marcasite-type ruthenium diantimonide (#58), (110) facet, Sb-terminated, with Sb and 2 Ru beneath / DFT (r2SCAN) / E_vac − EF 4.27 eV
LaMgAg₂Au₄ (#166) / DFT (r2SCAN) / σ_abs/V for a small spherical nanoparticle in water at λ = 400–700 nm 22 μm²/μm³ / σ_abs/V for a small spherical nanoparticle in water at λ = 700–1350 nm 4.0 μm²/μm³
V₄CP₂N (#164) / DFT (PBEsol) / formation energy -0.92 eV/atom
ThAg₂P₂ (#164) / hybrid DFT (HSE06) / calculated Eg 1.40 eV